When FeV2O4(101) (#141) is calculated with DFT-r2SCAN, the surface energy per unit area is 1.4 J m⁻².

When the (62-1) surface of Fe8Ga (C2/m) is calculated with DFT-r2SCAN, the surface energy per unit area is 2.3 J m⁻².

When HgIn4Te2Se(001) (#10) (outermost layer half a layer of HgTe, subsurface 2 In) is calculated with r2SCAN+rVV10, the surface energy per unit area is 0.6 J m⁻².

We ran DFT-r2SCAN on the (10-10) surface of Na3VO4 (P63mc) and found that its surface energy per unit area is 0.4 J m⁻².